Calculations on RbF2 in I4/mmm (on the lattice of CsF2) with PET-OMat-S (machine-learned potential) (remark: doubtful: it relaxed to a cell whose proportions differ from the given one's by over 8%) yield a lowest optical phonon at the zone centre (negative if imaginary) of -42.51 cm⁻¹.